DFT results

* BeCdSSe (No. 25): DFT-r2SCAN volume of the conventional unit cell (4 atoms) 83.62 Å³
* Cs$_2$SrCaBr$_6$ (No. 225): r2SCAN+rVV10 volume of the conventional unit cell 1545 Å³, number of formula units Z 4